Calculated properties

* monoclinic ZnHgS₂ (Cm), Hg_Zn, site 2a at 0.49 0 0.48, in the growth that favours it most: r2SCAN with HSE06 band edges formation energy (EF = Eg/2) 0.13 eV